DFT results

We ran HSE06, as a correction to r2SCAN+rVV10 on the (100) surface of CuV2O6 [Cmce] and found that its surface HSE06 ionization potential is 9.26 eV and its electron affinity χ of the lowest-energy surface calculated with HSE06 is 6.68 eV.